When orthorhombic Ag1 Ni2 Pd1 Sn2 (space group Cmmm) ((100) biaxial strain, ε = +1.6%) is calculated with PET-OMat-S (machine-learned potential), the lowest optical phonon at the zone centre (negative if imaginary) is 30.52 cm⁻¹.
We ran DFT (r2SCAN) on orthorhombic As1 Rh2 Si1 (space group Pmc21) and found that its electrons per atom (filled shells, As 4p) is 3.3 and its band centre from the Fermi level (filled shells, As 4p) is -4.88 eV.